Within r2SCAN+D3, RDP (rubidium dihydrogen phosphate) (I-42d) is found to have a cell volume (Z = 4) of 407.4 Å³.

Within PET-MAD-S 1.6 (machine-learned potential), CdZnO2 (Cm) is found to have a cell volume (16 atoms) of 220.6 Å³.

potassium hydrosulfide (P21/m) was studied in r²SCAN, where its cell volume (Z = 2) equals 138.8 Å³.

Co1 Si1 V1 (P63mc) was studied in r²SCAN, where its cell volume equals 72.84 Å³ and its number of formula units Z equals 2.

Within MACE-MPA-0+D3(BJ) (machine-learned potential), Cu1 O6 Sc3 (P-1) is found to have a cell volume of 109.7 Å³ and a number of atoms in the cell of 10.

Within r2SCAN+rVV10, K2LiSrBr5 (Cmc21) is found to have a cell volume (36 atoms) of 1129 Å³.

Al2 Se1 Si1 (I-42d) was studied in PBEsol, where its cell volume (Z = 4) equals 372.7 Å³.

Within PBEsol, Mg1 Nd1 (P4/mmm) is found to have a cell volume of 57.45 Å³ and a number of atoms in the cell of 2.

AlInGa6Te6S2 (Cm) was studied in PET-OMat-S+D3(BJ) (machine-learned potential), where its cell volume equals 905.2 Å³ and its number of atoms in the cell equals 32.

niobium carbide (F-43m) was studied in PET-OMAD-S (machine-learned potential), where its cell volume (Z = 4) equals 110.8 Å³ and its volume per atom equals 13.85 Å³.

Within HSE06, In1 Nb1 V2 (P4/mmm) is found to have a cell volume of 65.40 Å³ and a number of formula units Z of 1.

Within r²SCAN, N4 Ti3 V1 (Pm-3m) is found to have a cell volume (8 atoms) of 75.12 Å³.

O4 Se1 Te1 (Pmc21) was studied in r2SCAN+rVV10, where its cell volume equals 171.0 Å³ and its number of atoms in the cell equals 12.

tetragonal diiron boride was studied in r²SCAN, where its cell volume (12 atoms) equals 109.8 Å³.

S3 Se5 Sn4 (Cm) was studied in SevenNet-l3i5+D3(BJ) (machine-learned potential), where its cell volume equals 596.7 Å³ and its number of formula units Z equals 2.

Within r²SCAN, bismuth sulfobromide (Pnma) is found to have a cell volume of 346.1 Å³, a number of formula units Z of 4 and a volume per atom of 28.84 Å³.